Computed values

CaMnF4 (space group #15) / r²SCAN+U / formation energy -3.59 eV/atom
In2SiF8 (space group C2/m) / r²SCAN+rVV10 / volume 14.4 Å³/atom
Cs4RbCuO2Te (space group P4/mmm), +1.12% shear strain between [110] and [001] / SevenNet-0 (machine-learned potential) / lowest optical phonon at the zone centre (negative if imaginary) 30.00 cm⁻¹
c-In2O3, S incorporated on the O sublattice (SO) / HSE06 / transition level above valence band (+2/0) 1.54 eV / transition level below conduction band (+2/0) 1.06 eV